Simulation summary

PBEsol+DMFT gives HfFeH [Pmma] an electronic heat capacity coefficient γ of 11.436 mJ/(mol K²). PBEsol+DMFT predicts that Co2Cu3NiSn2 [Pm, No. 6] (-1% uniaxial deformation along [001]) has an electronic heat capacity coefficient γ of 28.400 mJ/(mol K²). PBEsol+DMFT gives Ni5Co6 [C2/m] an electronic heat capacity coefficient γ of 194.3 mJ/(mol K²). PBEsol+DMFT predicts that Al4CrRu5 [P4/mmm, No. 123] has an electronic heat capacity coefficient γ of 31.11 mJ/(mol K²). PBEsol+DMFT predicts that AlCoCuRu [P4mm, No. 99] (under +6.75% shear between [001] and [110]) has an electronic heat capacity coefficient γ of 19.332 mJ/(mol K²). PBEsol+DMFT gives LaRuC2 [Amm2] an electronic heat capacity coefficient γ of 5.020 mJ/(mol K²). PBEsol+DMFT predicts that Ga5HfTi2 [I4mm, No. 107] has an electronic heat capacity coefficient γ of 11.272 mJ/(mol K²). PBEsol+DMFT gives B2LaORh2 [I4/mmm, No. 139] (under +4.5% shear between [110] and [001]) an electronic heat capacity coefficient γ of 5.064 mJ/(mol K²). PBEsol+DMFT predicts that Co4NbTi5 [P4/mmm, No. 123] (under 3 GPa) has an electronic heat capacity coefficient γ of 43.93 mJ/(mol K²). PBEsol+DMFT gives Ge2NiSr [Cmcm, No. 63] an electronic heat capacity coefficient γ of 5.336 mJ/(mol K²). PBEsol+DMFT gives 1T-vanadium ditelluride (VTe2) [P-3m1, No. 164] an electronic heat capacity coefficient γ of 18.210 mJ/(mol K²). PBEsol+DMFT gives the (111) surface of Ta2Co6B [Fm-3m] (4.2 Å film) an electronic heat capacity coefficient γ of 68.445 mJ/(mol K²). PBEsol+DMFT predicts that AsGeTe2Ti2 [P-4m2, No. 115] has an electronic heat capacity coefficient γ of 5.862 mJ/(mol K²). PBEsol+DMFT gives Pd2Ni2In2BiSb [Pm] an electronic heat capacity coefficient γ of 11.896 mJ/(mol K²). PBEsol+DMFT gives the (11-20) surface of HfTi3Bi2P2 [P3m1] (5.5 Å film) an electronic heat capacity coefficient γ of 8.312 mJ/(mol K²). PBEsol+DMFT predicts that AgCu2Ni2 [Fmm2, No. 42] has an electronic heat capacity coefficient γ of 24.835 mJ/(mol K²). PBEsol+DMFT gives GePd4Si [Imma, No. 74] an electronic heat capacity coefficient γ of 1.980 mJ/(mol K²). PBEsol+DMFT predicts that the (0001) facet of Co4Ni3 [P63/m, No. 176] (5.9 Å slab) has an electronic heat capacity coefficient γ of 191.17 mJ/(mol K²). PBEsol+DMFT gives B11 TiAg [P4/nmm] an electronic heat capacity coefficient γ of 1.834 mJ/(mol K²). PBEsol+DMFT predicts that NbTaW [Imma, No. 74] has an electronic heat capacity coefficient γ of 3.189 mJ/(mol K²). PBEsol+DMFT gives the (10-10) facet of Fe3SiW2 [P63/mmc, No. 194] (4.1 Å slab) an electronic heat capacity coefficient γ of 64.14 mJ/(mol K²). PBEsol+DMFT gives Ru2Al3 [I4/mmm] an electronic heat capacity coefficient γ of 3.095 mJ/(mol K²). PBEsol+DMFT gives Al2B2Co3 [Cmmm, No. 65] an electronic heat capacity coefficient γ of 13.517 mJ/(mol K²). PBEsol+DMFT predicts that FeGa5 [I4/mcm, No. 140] has an electronic heat capacity coefficient γ of 24.270 mJ/(mol K²).